When holes in BaSbO2Cl [Cmcm] is calculated with HSE06+SOC, the maximum power factor per unit relaxation time (PF/τ) at room temperature is 9.8 ×10¹⁰ W/(m K² s), the maximum power factor per unit relaxation time (PF/τ) at 600 K is 18 ×10¹⁰ W/(m K² s) and the maximum power factor per unit relaxation time (PF/τ) at 900 K is 24 ×10¹⁰ W/(m K² s).